Calculated properties

With DFT-LDA, we obtain for Mo2CrTa3 (P4/mmm, tetragonal) a unit cell volume of 92.39 Å³ and a number of atoms in the cell of 6.

Calculations on Ga4HgSb4Te (R3m, rhombohedral) with PET-OMat-S (machine-learned potential) yield a unit cell volume (hexagonal axes) of 938.3 Å³, a number of formula units Z of 3 and a volume per atom of 31.28 Å³.

With r2SCAN meta-GGA, we obtain for Sc4N (P4/mmm, tetragonal) a unit cell volume (5 atoms) of 96.40 Å³.

With r2SCAN meta-GGA, we obtain for Au4Pt5 (I4/mmm, tetragonal) a unit cell volume (18 atoms) of 291.8 Å³.

With MACE-MPA-0 (machine-learned potential), we obtain for Ag2V2TiSe6 (P-31m) a unit cell volume (Z = 1) of 232.7 Å³ and a volume per atom of 21.15 Å³.

Calculations on La2Ba2Te3S (Cm, monoclinic) with DFT (PBEsol) yield a unit cell volume of 543.9 Å³, a number of formula units Z of 2 and a volume per atom of 34.00 Å³.

With DFT (PBEsol), we obtain for Al4N2PAs (Pm, monoclinic) a unit cell volume of 123.4 Å³ and a number of formula units Z of 1.

With DFT (PBEsol), we obtain for Rb2CdF4 (I4/mmm) a unit cell volume of 268.9 Å³ and a number of atoms in the cell of 14.

Calculations on 1T-germanium disulphide with r2SCAN+rVV10 yield a unit cell volume of 59.46 Å³ and a number of atoms in the cell of 3.

With DFT (PBEsol), we obtain for dilead trioxide (Pb2O3) (Pnma, orthorhombic) a unit cell volume of 298.9 Å³ and a number of formula units Z of 4.

With r2SCAN meta-GGA, we obtain for Na4B5C5 (Ima2, orthorhombic) a unit cell volume of 571.8 Å³ and a number of atoms in the cell of 56.

With AM05, we obtain for ZnPt2ScLa (I-4m2, tetragonal) a unit cell volume of 202.5 Å³ and a number of atoms in the cell of 10.

Calculations on Th2BaN3F (Pnma, orthorhombic) with r2SCAN+rVV10 yield a unit cell volume of 502.0 Å³ and a number of formula units Z of 4.

With r2SCAN meta-GGA, we obtain for AlAu3 (R-3m, rhombohedral) a unit cell volume (hexagonal axes) of 207.1 Å³, a number of formula units Z of 3 and a volume per atom of 17.26 Å³.

With DFT (PBEsol), we obtain for MgAsO3 (R-3, rhombohedral) a unit cell volume (hexagonal axes) of 316.8 Å³ and a number of formula units Z of 6.

Calculations on CrNi6Sn (P4/mmm) with PET-OMat-S (machine-learned potential) yield a unit cell volume of 95.89 Å³, a number of atoms in the cell of 8 and a volume per atom of 11.99 Å³.

With rSCAN, we obtain for TiW2Nb2C5 (P3m1, trigonal) a unit cell volume of 108.9 Å³ and a number of formula units Z of 1.

With DFT-LDA, we obtain for SnTi3H (Pm-3m, cubic) a unit cell volume of 67.89 Å³ and a number of formula units Z of 1.

Calculations on Ac2O6S (C2/c, monoclinic) with r2SCAN meta-GGA yield a unit cell volume (Z = 4) of 542.2 Å³ and a volume per atom of 15.06 Å³.

With DFT (PBE), we obtain for AgScOS (I-4m2, tetragonal) a unit cell volume of 263.0 Å³ and a number of atoms in the cell of 16.

With HSE06 hybrid DFT, we obtain for Nb3SbO8F4 (Pmm2, orthorhombic) a unit cell volume of 239.7 Å³, a number of formula units Z of 1 and a volume per atom of 14.98 Å³.

Calculations on Al2PAs (P1, triclinic) with r2SCAN meta-GGA yield a unit cell volume of 346.1 Å³ and a number of formula units Z of 4.

Calculations on SrTiO3 (R-3c) with HSE06 hybrid DFT yield a unit cell volume (hexagonal axes, 30 atoms) of 354.2 Å³.

With r2SCAN+U, we obtain for U2CeO6 (Immm, orthorhombic) a unit cell volume (18 atoms) of 244.8 Å³.

Calculations on YScInN3 (P3m1) with DFT (PBEsol) yield a unit cell volume of 75.67 Å³ and a number of atoms in the cell of 6.

Calculations on Au3Sr7 (P6_3mc, hexagonal) with r2SCAN meta-GGA yield a unit cell volume (Z = 2) of 770.4 Å³.

Calculations on Zr3Ru6SnGe2 (Immm) with HSE06 hybrid DFT yield a unit cell volume of 372.1 Å³ and a number of atoms in the cell of 24.

Calculations on Bi5AlTiSi5O21 (P1) with B3LYP yield a unit cell volume (Z = 1) of 450.8 Å³ and a volume per atom of 13.66 Å³.

With GAM, we obtain for Al3GaInSb5 (Cm, monoclinic) a unit cell volume of 647.1 Å³ and a number of formula units Z of 2.

With r2SCAN meta-GGA, we obtain for Sn2CdBeSbAs3 (Cm, monoclinic) a unit cell volume (Z = 2) of 424.1 Å³.

Calculations on RhLa2Ge2 (C2/m, monoclinic) with r2SCAN meta-GGA yield a unit cell volume of 486.0 Å³, a number of formula units Z of 4 and a volume per atom of 24.30 Å³.

Calculations on AlB5N6 (P-62m) with GFN1-xTB (tight binding) (remark: doubtful: it relaxed to a cell whose proportions differ from the given one's by over 8%) yield a unit cell volume of 124.8 Å³ and a number of formula units Z of 1.